Calculations on the (100) facet of La2ScTe2S2 (space group #139) (11.9 Å film) with HSE yield a work function of 2.97 eV.
With optB88-vdW, we obtain for the (100) facet of In10Sn4Bi (space group #87) (11.2 Å film) a work function of 4.12 eV.
With r²SCAN, we obtain for the (101) facet of HoCo2Si2 (space group #139) (terminated by half a layer of Ho over Co) a work function of 3.47 eV.
With r²SCAN, we obtain for the (001) facet of ScRh4In3 (space group #139) (terminated by half a layer of In over 2 Rh) a work function of 4.13 eV.
With r²SCAN+rVV10, we obtain for the (111) facet of Nb2BC (space group #63) a work function of 4.04 eV.
Calculations on the (10-11) facet of D024 TiNi3 (terminated by 2 Ni over TiNi3) with r²SCAN yield a work function of 4.69 eV.
Calculations on the (101) surface of CaLa4Y (space group P4/mmm) (10.7 Å film) with HSE yield a work function of 2.85 eV.
With r²SCAN, we obtain for the (110) facet of Ba3Pt2O7 (space group #9) (terminated by O over O and Ba2Pt2O3) a work function of 3.93 eV.